[HSE06] glassy La0.4O0.6, point defect F_i, site average (remark: this method failed its lab check; a learned potential made the glass): (0/-1) acceptor level above the valence band = 0.75 eV, (0/-1) acceptor level below the conduction band = 4.01 eV